Crystal  Symmetry  Functional  Result
BaMgBO3F  P-6  r²SCAN  volume of the conventional unit cell (7 atoms) 94.36 Å³
TaW$_2$Ga$_2$B$_4$  No. 71  r²SCAN  cell volume 193.7 Å³; number of formula units Z 2
SmBiAl2Mo2O12  P21  r²SCAN  volume of the conventional unit cell (36 atoms) 411.1 Å³; volume per atom 11.42 Å³
delta-Ni$_2$Al$_3$  -  EAM (force field)  volume of the conventional unit cell (Z = 1) 67.15 Å³
Hf$_2$Ni$_2$InSb  No. 122  r²SCAN  unit-cell volume (24 atoms) 448.3 Å³
Cu$_4$CdIn  No. 216  r²SCAN  unit cell volume 347.0 Å³; number of atoms in the cell 24; volume per atom 14.46 Å³
LiSr$_2$Nb$_3$O$_{10}$  No. 5  r²SCAN  unit cell volume (32 atoms) 428.2 Å³; volume per atom 13.38 Å³
Ta8SeS3  I4mm  LDA  unit cell volume 396.8 Å³; number of formula units Z 2
NbMoCo6  P-6m2  MACE-MPA-0 (machine-learned potential)  conventional cell volume (8 atoms) 94.98 Å³; volume per atom 11.87 Å³
Ba$_3$Tm$_2$ReO$_9$  No. 164  r²SCAN  unit cell volume 224.6 Å³; number of formula units Z 1; volume per atom 14.97 Å³
Nb2CoPd3  C2  PET-OMat-S (machine-learned potential)  unit cell volume (Z = 2) 184.7 Å³
YIn3Cl6  R-3  r²SCAN+rVV10  volume of the conventional unit cell (hexagonal axes) 1908 Å³; number of atoms in the cell 60
YAgOTe  No. 156  PBEsol  volume of the conventional unit cell 89.59 Å³; number of atoms in the cell 4
Al$_4$GaN$_5$  No. 71  PET-OMAD-S+D3(BJ) (machine-learned potential)  unit-cell volume 166.9 Å³; number of formula units Z 2
Cu$_2$MnTe$_2$  No. 15  r²SCAN+rVV10  conventional cell volume (Z = 8) 925.6 Å³
β-Ga$_2$Se$_3$  No. 9  optB86b-vdW  unit cell volume 500.2 Å³; number of atoms in the cell 20; volume per atom 25.01 Å³
W3MoTe2Se6  P-6m2  r²SCAN+rVV10  unit cell volume 262.0 Å³; number of atoms in the cell 12
half-Heusler LuPtBi  F-43m  SCAN  unit cell volume 282.6 Å³; number of atoms in the cell 12; volume per atom 23.55 Å³
MgNi$_2$Al  No. 123  r²SCAN  unit-cell volume 50.94 Å³; number of atoms in the cell 4; volume per atom 12.73 Å³
GaAl$_5$  No. 12  PET-OMAD-S (machine-learned potential)  volume of the conventional unit cell (12 atoms) 195.4 Å³; volume per atom 16.28 Å³
NaGaSeS  No. 9  r²SCAN+rVV10  unit-cell volume (Z = 4) 378.1 Å³
SnTe2  P-3m1  rVV10  conventional cell volume (3 atoms) 98.60 Å³
Al$_3$BN$_2$Sb$_2$  No. 6  rVV10  cell volume 139.5 Å³; number of formula units Z 1
MgSn$_5$Te$_6$  No. 12  r²SCAN  unit cell volume (Z = 2) 755.2 Å³